Q: What does PBEsol+DMFT at 600 K with a fixed double counting, paramagnetic give for chromium germanium carbide MAX phase (double counting: fixed, bands: pbesol, kelvin: 600)?
A: The paramagnet's gap by DMFT is 0.0 eV, the mass enhancement by DMFT is 1.80, the electronic heat capacity coefficient γ by DMFT, per formula unit is 17.5 mJ/(mol K²), the paramagnet's largest lasting local moment along one axis by DMFT is 0.75 μB and the largest instantaneous local moment along one axis by DMFT is 2.11 μB.
Experiment gives Cr2GeC (Cr2AlC type, P63/mmc) a band gap of 0 eV (a metal, no gap) and a Sommerfeld coefficient of 25 mJ/(mol K²) (specific heat).